| Crystal | Symmetry | Case | Method | Result |
|---|---|---|---|---|
| La-Rh-Ir-Au compound La8RhIr3Au3 | R-3m | - | r2SCAN | lightness in the CIE L*a*b* color space 72; CIE 1976 a* coordinate 7; CIELAB b* (+ yellow, − blue) 5; colour coordinate C* (CIELAB) 9 |
| orthorhombic YF3 | Pnma | electrons | r²SCAN+SOC | maximum power factor divided by relaxation time at room temperature 16 ×10¹⁰ W/(m K² s); maximum power factor divided by relaxation time at 600 K 26 ×10¹⁰ W/(m K² s); maximum power factor divided by relaxation time at 900 K 28 ×10¹⁰ W/(m K² s) |